First-principles data

UNiGe [Pnma] by r2SCAN meta-GGA → states at the Fermi level per eV per atom of its element (U 6d) 0.33, states at the Fermi level per eV per atom of its element (U 5f) 1.27, states at the Fermi level per eV per atom of its element (Ni 3d) 0.28, states at the Fermi level per eV per atom of its element (Ge 4s) 0.004, states at the Fermi level per eV per atom of its element (Ge 4p) 0.085
intermetallic FePd₈Zn₂ [Immm, no. 71] by r2SCAN meta-GGA → states at the Fermi level per eV per atom of its element (Fe 3d) 0.65, states at the Fermi level per eV per atom of its element (Pd 4d) 0.45, states at the Fermi level per eV per atom of its element (Zn 3d) 0.009